Calculated properties

orthorhombic CdSc<sub>6</sub>Te<sub>2</sub> (space group Pnma) by PBEsol -> unit-cell volume 833.0 Å³, number of formula units Z 4
tetragonal La<sub>2</sub>Si (space group I4/mcm) by PBE -> unit-cell volume (12 atoms) 359.5 Å³
hexagonal Sn<sub>2</sub>AuNi<sub>3</sub> (space group P6/mmm) by PET-OMat-S (machine-learned potential) -> unit-cell volume 102.4 Å³, number of atoms in the cell 6, volume per atom 17.07 Å³
triclinic Cd(C<sub>4</sub>H<sub>3</sub>N<sub>2</sub>Cl)<sub>2</sub>(SCN)<sub>2</sub> (space group P-1) by r2SCAN+rVV10 -> unit-cell volume (27 atoms) 385.0 Å³
rhombohedral Al<sub>9</sub>Ca<sub>2</sub>Sr (space group R-3m) by r2SCAN -> unit-cell volume (hexagonal axes) 748.8 Å³, number of formula units Z 3
CaCrCl4 (space group P-1) by r2SCAN+rVV10 -> unit-cell volume (Z = 1) 150.4 Å³
orthorhombic Hg<sub>2</sub>MgS<sub>3</sub> (space group Imm2) by r2SCAN -> unit-cell volume (Z = 2) 297.8 Å³, volume per atom 24.82 Å³
hexagonal Ru<sub>2</sub>Ge (space group P-62m) by PBEsol -> unit-cell volume (9 atoms) 126.7 Å³
murdochite-type MnNi<sub>6</sub>O<sub>8</sub> (space group Fm-3m) by r2SCAN+U+rVV10 -> unit-cell volume (Z = 4) 573.0 Å³, volume per atom 9.550 Å³
PdGe2 (space group Fm-3m) by r2SCAN -> unit-cell volume 217.4 Å³, number of atoms in the cell 12
rhombohedral Ga<sub>6</sub>InN<sub>4</sub>As<sub>3</sub> (space group R3m) by HSE06 -> unit-cell volume (hexagonal axes) 693.6 Å³, number of atoms in the cell 42, volume per atom 16.52 Å³
hexagonal Li<sub>6</sub>CS (space group P-6m2) by PBE -> unit-cell volume 99.66 Å³, number of atoms in the cell 8, volume per atom 12.46 Å³
orthorhombic AlBN<sub>2</sub> (space group Pmc2<sub>1</sub>) by PET-OMAD-S+D3(BJ) (machine-learned potential) -> unit-cell volume (Z = 2) 63.44 Å³, volume per atom 7.930 Å³
InAl2 (space group C2/m) by SevenNet-l3i5 (machine-learned potential) -> unit-cell volume (Z = 2) 121.8 Å³
NbAg (space group P4/nmm) by PBEsol -> unit-cell volume (4 atoms) 69.40 Å³, volume per atom 17.35 Å³
2H-SiC (space group P63mc) by PET-MAD-S 1.6 (machine-learned potential) -> unit-cell volume 41.49 Å³, number of formula units Z 2
Ag2HgSnSTe3 (space group Cm) by CAM-B3LYP+SOC -> unit-cell volume (16 atoms) 510.8 Å³
orthorhombic NiPtNb (space group Imm2) by PET-OMat-S (machine-learned potential) -> unit-cell volume (6 atoms) 88.44 Å³, volume per atom 14.74 Å³
tetragonal Ga<sub>8</sub>CoLa<sub>2</sub> (space group P4/mmm) by PBEsol -> unit-cell volume 211.3 Å³, number of formula units Z 1
triclinic Sr<sub>3</sub>N<sub>6</sub>C<sub>2</sub> (space group P-1) by r2SCANh -> unit-cell volume (Z = 1) 175.4 Å³
tetragonal PbIr<sub>2</sub>Nd<sub>5</sub> (space group I4/mcm) by r2SCAN -> unit-cell volume 902.4 Å³, number of atoms in the cell 32
C7H8O2Te (space group P-1) by r2SCAN+D3(BJ) -> unit-cell volume 380.6 Å³, number of atoms in the cell 36
trigonal Cu<sub>2</sub>BiLaO<sub>4</sub> (space group P-3m1) by SevenNet-l3i5 (machine-learned potential) -> unit-cell volume (Z = 1) 144.4 Å³
tetragonal Cr<sub>2</sub>Cu<sub>2</sub>PAs (space group P4mm) by PET-OMat-S (machine-learned potential) -> unit-cell volume 78.89 Å³, number of formula units Z 1